Simulation summary

Cs1 K2 Mn1 O8 P2 in C2/m; r²SCAN+U; total magnetic moment: 0.00 μB/formula unit
C1 Ga1 Mn1 Ta1 in P-6m2; GGA-PBEsol (remark: another spin order may be lower); magnetic moment: 0.63 μB/formula unit